Calculated properties

La2PtPdP2 in P-6m2, hexagonal
functional: MS2
density of states within about 0.2 eV of the Fermi level: 0.340 states/eV per atom

Ti2Si(10-10) surface in P-62m, hexagonal, 17.7 Å film
functional: r²SCAN
density of states within about 0.2 eV of the Fermi level: 0.751 states/eV per atom

W2GeSn3 in Cm, monoclinic, +4.5% shear strain between [010] and [001]
functional: GGA-PBEsol
density of states within about 0.2 eV of the Fermi level: 0.308 states/eV per atom
energy relative to the unstrained cell: 15.89 meV/atom
shear stress: 6.257 GPa

Ti2V in P-3m1, trigonal
functional: DFT-LDA
density of states within about 0.2 eV of the Fermi level: 1.793 states/eV per atom
mean Fermi velocity: 2.358 10⁵ m/s

La2Pd4GaAl3 in P-4m2, tetragonal, -1.2% uniaxial strain along [001]
functional: LDA+SOC
density of states within about 0.2 eV of the Fermi level: 0.639 states/eV per atom
energy relative to the unstrained cell: 0.242 meV/atom
uniaxial stress, positive in tension: -0.605 GPa

Li2RuIn in F-43m, cubic
functional: r²SCAN
density of states within about 0.2 eV of the Fermi level: 0.498 states/eV per atom
mean Fermi velocity: 4.580 10⁵ m/s
Drude plasma energy (mean over directions): 4.661 eV
resistivity times mean free path, ρλ (mean over directions): 12.09 10⁻¹⁶ Ω m²

Ba2Ir2Zn in R-3m, rhombohedral
functional: r²SCAN
density of states within about 0.2 eV of the Fermi level: 0.631 states/eV per atom

NbCo5 in Cmmm, orthorhombic, on the lattice of NbIr5
functional: r2SCAN+rVV10
density of states within about 0.2 eV of the Fermi level: 0.960 states/eV per atom
spin polarisation near the Fermi level: -9.82 %
largest spin moment on one atom: 1.922 μB

Fe2PtAu in P4/mmm, tetragonal
functional: rMS-RPBEl
density of states within about 0.2 eV of the Fermi level: 0.621 states/eV per atom
mean Fermi velocity: 4.544 10⁵ m/s
spin polarisation near the Fermi level: -52.89 %
largest spin moment on one atom: 3.053 μB

Au3Mg4 in Immm, orthorhombic, on the lattice of Au3Ag4
functional: GGA-PBEsol
density of states within about 0.2 eV of the Fermi level: 0.291 states/eV per atom

Cr3Cu2 in I4/mmm, tetragonal, at 4 GPa
functional: GGA-PBEsol
remark: doubtful
density of states within about 0.2 eV of the Fermi level: 0.856 states/eV per atom
spin polarisation near the Fermi level: 23.10 %
largest spin moment on one atom: 0.914 μB

LaYPt2 in Amm2, orthorhombic
functional: HISS
density of states within about 0.2 eV of the Fermi level: 0.531 states/eV per atom
mean Fermi velocity: 5.572 10⁵ m/s
shear modulus (Hill average): 31.19 GPa
Young's modulus (Hill average): 84.45 GPa
Poisson's ratio (Hill average): 0.354
longitudinal speed of sound in a polycrystal: 3.578 km/s

Sc3GeN in Pm-3m, at 6 GPa
functional: HSE
density of states within about 0.2 eV of the Fermi level: 0.435 states/eV per atom

V2Au in C2/m, monoclinic, -0.8% uniaxial strain along [001]
functional: GGA-PBEsol
density of states within about 0.2 eV of the Fermi level: 0.989 states/eV per atom
energy relative to the unstrained cell: 0.295 meV/atom
uniaxial stress, positive in tension: -0.761 GPa

Au3Cu in P63/mmc, (0001) surface, 11.7 Å film
functional: r2SCAN+SOC
remark: doubtful
density of states within about 0.2 eV of the Fermi level: 0.309 states/eV per atom

Nb6V in R-3
functional: DFT-LDA
density of states within about 0.2 eV of the Fermi level: 1.522 states/eV per atom

Y2LuFeO in P4/mmm, at 15 GPa
functional: GGA-PBEsol
density of states within about 0.2 eV of the Fermi level: 1.020 states/eV per atom
spin polarisation near the Fermi level: -11.58 %
largest spin moment on one atom: 2.227 μB

Mg2Ta2Sc in I4/mmm, tetragonal
functional: r²SCAN
density of states within about 0.2 eV of the Fermi level: 0.676 states/eV per atom

Ti3N in Cmmm, orthorhombic
functional: optPBE-vdW
density of states within about 0.2 eV of the Fermi level: 0.657 states/eV per atom
mean Fermi velocity: 2.719 10⁵ m/s

B8 AlAs, -1% biaxial strain in the (0001) plane
functional: r2SCAN+D3(BJ)
density of states within about 0.2 eV of the Fermi level: 0.170 states/eV per atom
mean Fermi velocity: 6.663 10⁵ m/s
energy relative to the unstrained cell: 1.841 meV/atom
mean in-plane stress, positive in tension: -1.697 GPa

BaPtCdSn2 in Imm2, orthorhombic
functional: r²SCAN
density of states within about 0.2 eV of the Fermi level: 0.434 states/eV per atom

Ir2Si(100) surface in Pnma, orthorhombic, 13.1 Å film
functional: DFT-LDA
density of states within about 0.2 eV of the Fermi level: 0.637 states/eV per atom

ScSb(11-20) surface in P6_3/mmc, hexagonal, 10.2 Å film
functional: r²SCAN
remark: doubtful
density of states within about 0.2 eV of the Fermi level: 0.238 states/eV per atom

NiPdSn in I4/mmm, tetragonal
functional: r2SCAN+rVV10
density of states within about 0.2 eV of the Fermi level: 0.628 states/eV per atom